Computed values

| Compound | Space group | Functional | Remark | Result |
|---|---|---|---|---|
| SrKTe4 | P4/nbm | r2SCAN meta-GGA | - | unit cell volume 446.5 Å³; number of formula units Z 2 |
| Pt4Cu3Al | I4/mmm | EAM (force field) | doubtful: it relaxed to a cell whose proportions differ from the given one's by over 8% | unit cell volume (16 atoms) 214.2 Å³ |